Computed values

formula; symmetry; system; functional; remark; result
Ca3Sc2Sn3; P63/mcm, hexagonal; -; DFT (r2SCAN); -; ΔE_f -0.71 eV atom⁻¹
RhCu4; I4/m, tetragonal; neutral oxygen interstitial defect (O_{i}), 30-atom cell, Rh-rich growth conditions; SevenNet-l3i5 (machine-learned potential); -; formation enthalpy 0.21 eV
InAl5P6; C222, orthorhombic; -; r2SCAN+D3(BJ); -; atomic volume 21.0 Å³/atom
Ag2BiScSe4; P2/m; electrons; r2SCAN+SOC; The undoped crystal's own electrons and holes change the coefficient by 10 μV/K or more up to 10¹⁸ per cm³ at 600 K and up to 10¹⁹ at 900 K, and the second set's often at heavier doping and lower temperature too. Those values hang on the gap, and on giving electrons and holes the same relaxation time. r2SCAN usually makes a gap too narrow. HSE06 gives these bands a gap of 0.70 eV; "maximum PF/τ at 300 K 21 ×10¹⁰ W/(m K² s); maximum PF/τ at 600 K 52 ×10¹⁰ W/(m K² s); maximum PF/τ at 900 K 72 ×10¹⁰ W/(m K² s)"
Sc4Zr2Sn3N3; C2/c, monoclinic; -; DFT (r2SCAN); -; "5p-projected electron count per Sn site in the occupied bands 2.9; DOS-weighted average of E − E_F over occupied Sn 5p states -3.08 eV; 2p-projected electron count per N site in the occupied bands 4.1; DOS-weighted average of E − E_F over occupied N 2p states -4.74 eV"
P63/mmc GaS(0001) on P-1 In4Sn3O12(100), fit 2; -; -; r2SCAN+rVV10 with HSE06 band edges; -; "valence-band offset (film minus the substrate) 1.47 eV; conduction-band offset (film minus the substrate) 0.965 eV"
TlCuBr5; C2/c, monoclinic; -; r2SCAN+rVV10; -; "effective mass of holes at 3° to the c-axis 0.34 m_0; effective mass of holes in the b direction 1.4 m_0; hole effective mass m_h* at 3° from the (100) normal 3.5 m_0"
CaPbSn2Te4; Imma, orthorhombic; -; DFT (r2SCAN); -; ΔE_f -0.71 eV atom⁻¹
hexagonal Si3N4 (10-10)/Au2O3 (110) heterointerface; -; -; r2SCAN+rVV10 with HSE06 band edges; -; "valence-band offset (film minus the substrate) 0.33 eV; conduction-band offset (film minus the substrate) 3.62 eV"
Cs2Na2USe4; C2/m, monoclinic; -; r2SCAN+rVV10; -; "5p-projected electron count per Cs site in the occupied bands 6.0; VBM-referenced center of mass of the occupied Cs 5p partial DOS -8.79 eV; 6d-projected electron count per U site in the occupied bands 2.3; 5f-projected electron count per U site in the occupied bands 2.9; VBM-referenced center of mass of the occupied U 5f partial DOS -0.56 eV; 4p-projected electron count per Se site in the occupied bands 4.9"
MnPO3F·2H2O; P-1, triclinic; -; hybrid DFT (HSE06); -; calculated smallest valence-to-conduction band separation at the same k-point 5.38 eV
Au2O(SeO3)2; Pba2, orthorhombic; -; r2SCAN+rVV10; -; "second-order elastic constant C44 7.3 GPa; second-order elastic constant C55 6.3 GPa; second-order elastic constant C66 47.3 GPa"